Computed values

When MgIn4SnSe8 (R3m) is calculated with r2SCAN+rVV10, the reflectance at a wavelength of 450 nm is 31 %, the reflectance at a wavelength of 550 nm is 28 %, the reflectance at a wavelength of 633 nm is 24 % and the reflectance at a wavelength of 650 nm is 25 %. When Si3GeSn2 (P3m1) (-2.25% biaxial strain in the (0001) plane) is calculated with MACE-MPA-0 (machine-learned potential), the E_strain is 9.815 meV per atom and the direction-averaged in-plane stress σip (positive for tension) is -2.780 GPa. When V2FeB2 (Immm) is calculated with r2SCAN, the imaginary part of the interband dielectric function at 3 eV is 19 and the imaginary part of the interband dielectric function at 5 eV is 10. We ran PBEsol on SrCa3Ag (Pm-3m) and found that its heat of formation is -0.07 eV/atom. We ran r2SCAN on VPd5Pt4 (C2/m) and found that its minimum vanadium–palladium bond distance d_min is 2.67 angstrom, its minimum palladium–platinum bond distance d_min is 2.68 angstrom, its first-neighbor distance r(Pt–Pt) is 2.71 angstrom and its first-neighbor distance r(Pd–Pd) is 2.74 angstrom. When CuZnP2O7 (P-1) is calculated with r2SCAN, the convex hull distance ΔE_hull is 10 meV per atom, the atomization energy per atom is 4.90 eV/atom and the crystallographic density Dx is 4.09 g/cm3. When Cs3AlF6 (caesium hexafluoroaluminate) (I4/m) is calculated with r2SCAN, the conduction-band effective mass is 0.44 m₀. We ran r2SCAN on Ti2VZn (P4/mmm) and found that its CIE L* is 75, its CIELAB red-green coordinate a* is 1, its colour coordinate b* is -1 and its CIELAB chroma C* is 2. We ran r2SCAN+rVV10 on Cr (110) in contact with Li2SiO3 (100) (remark: this method failed a lab check: a work of adhesion's change between two substrates) and found that its ideal work of separation is 0.77 J/m2, its work of adhesion (limited to the metal's work of cohesion) is 0.77 J/m2 and its Young's contact angle is 139 °. We ran r2SCAN on Rb3AsS4 (rubidium thioarsenate) (I-43m) and found that its conduction-band effective mass is 0.89 m₀. We ran r2SCAN with spin–orbit coupling on CsLuCdTe3 (Cmcm) and found that its intrinsic Seebeck coefficient along the a axis at 900 K is -298 uV/K, its Sb (undoped, 900 K) is 700 uV/K and its thermopower S (undoped, c direction, 900 K) is 410 uV/K. When holes in SbSe2 (C2/m) is calculated with r2SCAN with spin–orbit coupling (remark: The undoped crystal's own electrons and holes change the coefficient by 10 μV/K or more up to 10¹⁹ per cm³ at 900 K, and the second set's often at heavier doping and lower temperature too. Those values hang on the gap, and on giving electrons and holes the same relaxation time. r2SCAN usually makes a gap too narrow. HSE06 gives these bands a gap of 1.14 eV), the thermoelectric power at room temperature and a carrier density of 1e+18 cm⁻³ is 625 uV/K, the thermoelectric power at room temperature and a carrier density of 1e+19 cm⁻³ is 427 uV/K, the thermoelectric power at room temperature and a carrier density of 1e+20 cm⁻³ is 237 uV/K and the thermoelectric power at room temperature and a carrier density of 1e+21 cm⁻³ is 73 uV/K. We ran r2SCAN on GaGeAs (R-3m) (on the lattice of GaGeSb) and found that its softest optical mode frequency at q = 0 (negative if unstable) is 56.86 cm^-1. We ran r2SCAN with HSE06 band edges on a Mg_Al center in AlSnSbO6 (P-31c) (in the growth limit that most favours this defect) (remark: further charges may be stable) and found that its defect formation energy at the valence band maximum (q = 0) is 2.25 eV and its defect formation energy at the valence band maximum (q = -1) is 3.53 eV. When Sr2Cu2Zn15 (R-3m) is calculated with r2SCAN, the magnitude of CQ(Cu) is 1.81 MHz and the highest Cu NQR frequency is 0.904 MHz. When sulvanite-type Cu3NbTe4 is calculated with r2SCAN with spin–orbit coupling (remark: The undoped crystal's own electrons and holes change the coefficient by 10 μV/K or more up to 10¹⁸ per cm³ at 900 K, and the second set's often at heavier doping and lower temperature too. Those values hang on the gap, and on giving electrons and holes the same relaxation time. r2SCAN usually makes a gap too narrow. HSE06 gives these bands a gap of 1.41 eV), the 600 K thermoelectric power (TEP) without doping is 315 uV/K and the 900 K thermoelectric power (TEP) without doping is 217 uV/K. We ran r2SCAN+U on CsCrP2O7 (P21/c) and found that its avg. Bader vol. (Cs) is 33.0 Å^3, its avg. Bader vol. (Cr) is 7.7 Å^3, its avg. Bader vol. (P) is 2.8 Å^3 and its avg. Bader vol. (O) is 15.1 Å^3. When the XPS Ga 2p signal of InGaO3 (R-3) (reference: gallium, in space group 64) is calculated with r2SCAN, the EB measured from E_VBM is 1115.00 eV, the binding energy shift ΔEB is -1.40 eV, the initial-state contribution to the core-level shift is -3.49 eV and the final-state relaxation component of ΔBE is 2.09 eV. We ran PET-OMat-S (machine-learned potential) on LaYPd2 (P4/mmm) (remark: without LO-TO splitting) and found that its highest phonon wavenumber at q = 0 (without LO–TO splitting) is 156 cm^-1. We ran AM05 on V2CAs MAX phase and found that its cell length a is 3.062 angstrom and its unit-cell edge length c is 11.299 angstrom. In the lab, it shows a = 3.11, c = 11.3 Å (MAX phase). We ran r2SCAN+rVV10 on a Pnnm In4Se3 (010)/I41/amd Mg2NF (001) stack and found that its ideal work of separation is 0.42 J/m2, its closest atomic contact across the interface is 2.42 angstrom and its dipole-induced potential shift at the interface is 1.55 eV. When Fe substituting for Al or In at the In0.5Al0.5As/InP(001) interface (1.43×10¹⁴ cm⁻²) is calculated with r2SCAN, the energy of segregation to the interface from within InP is -0.03 eV, the energy of segregation to the interface from within In0.5Al0.5As is -0.12 eV, the solute energy within In0.5Al0.5As referenced to that within InP is 0.09 eV and the change in the band offsets of In0.5Al0.5As relative to InP is -0.02 eV. When Pr at the Ag position in silver(I) permanganate (P2<sub>1</sub>/c, No. 14) is calculated with r2SCAN with HSE06 band edges, the number of unpaired electrons outside 4f shells in charge state +2 is 0.00, the number of unpaired electrons outside 4f shells in charge state +1 is 1 and the number of unpaired electrons outside 4f shells in charge state 0 is 2. When Sc2HfGa6 (P6/mmm) is calculated with r2SCAN, the mean imaginary dielectric constant ε₂ due to interband transitions at wavelengths of 800 to 2500 nm is 30. When SmTbO2Br2 (P4mm) is calculated with r2SCAN+rVV10 shifted to the HSE06 gap, the n⊥c (λ = 589 nm) is 2.08 and the refractive index n in the crystallographic c direction at λ = 589 nm is 1.99. When pyrite ferrous disulfide (Pa-3) is calculated with time-dependent r2SCAN, the position of the main maximum of −Im(1/ε) in TD-DFT is 25.4 eV. We ran r2SCAN+rVV10 on InHfPSe6 (P-1) and found that its volume per atom is 25.3 Å³ per atom. When CoNiZnO4 (Imma) (10 GPa) is calculated with PBEsol, the volume per atom is 9.1 Å³ per atom. We ran r2SCAN on La2Ga6Al (P-3m1) and found that its imaginary part of the interband dielectric function at 3 eV is 19 and its imaginary part of the interband dielectric function at 5 eV is 6.6. We ran r2SCAN on the YAuSn (10-12) surface (P63mc) (Au termination above Sn and, on the other side, Sn termination above Y2Au) and found that its γ_avg is 1.08 J/m2 and its mean tensile surface stress averaged over in-plane directions is 1.3 N/m. We ran r2SCAN on MgZr4Se8 (C2/m) and found that its CIE L* is 67, its CIELAB red-green coordinate a* is -6, its colour coordinate b* is 13 and its CIELAB chroma C* is 14. When YScGe2O7 (C2) is calculated with r2SCAN (remark: signs depend on the cell's orientation), the EO coefficient r41 is 0.39 pm/V and the EO coefficient r12 is -0.17 pm/V.